First-principles data

Compound; Symmetry; Case; Functional; Remark; Result
monoclinic ZrO₂; No. 14; complex formed by Ta replacing Zr and Y replacing Zr; HSE; -; "binding energy (positive if they attract) (Ta_Zr(+1) + Y_Zr(0) → Ta_Zr–Y_Zr(+1)) 0.11 eV; binding energy (positive if they attract) (Ta_Zr(+1) + Y_Zr(-1) → Ta_Zr–Y_Zr(0)) 0.26 eV; binding energy (positive if they attract) (Ta_Zr(0) + Y_Zr(-1) → Ta_Zr–Y_Zr(-1)) 0.08 eV"
monoclinic HfO₂; -; complex formed by In replacing Hf and Ti replacing Hf; PBE0; "the host may rearrange around In_Hf–Ti_Hf(+1); the host may rearrange around In_Hf(+1)"; binding energy (positive if they attract) (In_Hf(+1) + Ti_Hf(0) → In_Hf–Ti_Hf(+1)) 0.26 eV
2H-WS2; P63/mmc; N on S's site next to Re on W's site; HSE; the donor level of Re_W is probably too deep; "binding energy (positive if they attract) (Fermi level at mid-gap) 0.48 eV; binding energy (positive if they attract) (between neutral defects) 1.33 eV"
cubic Y2O3; Ia-3; N on O's site next to interstitial H; PBE0; "the host may rearrange around N_O–H_i(+5); N_O–H_i(+5) may not be converged"; binding energy (positive if they attract) (N_O(+4) + H_i(+1) → N_O–H_i(+5)) -1.10 eV
hafnon (HfSiO₄); -; oxygen–silicon divacancy; PBE0; "v_O–v_Si can rearrange into a lower defect; v_Si(-4) may not be converged; v_Si can rearrange into a lower defect"; "binding energy (positive if they attract) (v_O(+2) + v_Si(-4) → v_O–v_Si(-2)) 5.92 eV; binding energy (positive if they attract) (v_O(+1) + v_Si(-4) → v_O–v_Si(-3)) 3.41 eV"
α-Al₂O₃; -; complex formed by Zn replacing Al and a H interstitial defect; r²SCAN; -; "binding energy (positive if they attract) (Zn_Al(+1) + H_i(+1) → Zn_Al–H_i(+2)) -0.27 eV; binding energy (positive if they attract) (Zn_Al(0) + H_i(+1) → Zn_Al–H_i(+1)) 0.34 eV; binding energy (positive if they attract) (Zn_Al(-1) + H_i(+1) → Zn_Al–H_i(0)) 0.92 eV; binding energy (positive if they attract) (Zn_Al(-1) + H_i(-1) → Zn_Al–H_i(-2)) -0.18 eV"
ordered Hf₀.₅Zr₀.₅O₂; No. 7; complex formed by F replacing O and Ti replacing Hf, an ordered alloy; HSE; the host may rearrange around Ti_Hf(+2); binding energy (positive if they attract) (Fermi level at the host's own trapped hole's level) 0.09 eV
c-Si; -; complex formed by a substitutional Ga atom and a substitutional P atom; HSE; -; binding energy (positive if they attract) (Ga_Si(-1) + P_Si(+1) → Ga_Si–P_Si(0)) 0.76 eV
monoclinic InGaZnO₄; No. 10; complex formed by a F interstitial defect and a H interstitial defect, an ordered alloy; HSE; "F_i–H_i(+2) is lower with its parts further apart; the host may rearrange around F_i–H_i(+2); F_i can rearrange into a lower defect"; binding energy (positive if they attract) (Fermi level at the valence band's top) 0.00 eV
beta-Si₃N₄; No. 176; complex formed by P replacing Si and an O interstitial defect; r²SCAN; "the host may rearrange around P_Si–O_i(-3); the host may rearrange around O_i(-2)"; binding energy (positive if they attract) (P_Si(-1) + O_i(-2) → P_Si–O_i(-3)) 0.09 eV
α-quartz SiO2; P3221; As on Si's site next to C on Si's site; r²SCAN; -; binding energy (positive if they attract) (As_Si(+1) + C_Si(0) → As_Si–C_Si(+1)) 0.54 eV
wurtzite AlN; -; complex formed by B replacing Al and a native N interstitial; PBE0; "the host may rearrange around B_Al–N_i(-3); B_Al–N_i(-3) may not be converged"; binding energy (positive if they attract) (B_Al(0) + N_i(-3) → B_Al–N_i(-3)) 1.52 eV